Crystal  Space group  Case  Method  Binding energy EB (E_VBM = 0) [eV]
gamma-Y₂Si₂O₇  P2₁/c, no. 14  O 1s level  hybrid DFT (HSE06)  527.05